Computed values

compound  symmetry  system  method  remark  result
CsRb2KH4  P4/mmm, no. 123  under biaxial strain of -1.5% in the (001) plane  N12  -  wavenumber of the lowest-lying optical phonon at the Brillouin zone centre (negative if imaginary) 35.33 cm-1
In2GaNSb2  P-4m2  -  r2SCAN  without LO-TO splitting  ω$_{max}$(Γ) 358 cm-1
orthorhombic Ca$_3$OSi  Imma  Cl substituting for O, at the allowed chemical potentials that minimize its formation energy  r2SCAN with HSE06 band edges  further charges may be stable  E$_{form}$ at the VBM (q = +1) 1.80 eV; E$_{form}$ at the VBM (q = 0) 2.38 eV
YMgNi2Si2  P-3m1  -  PBEsol  -  formation energy from the elements -0.69 eV atom⁻¹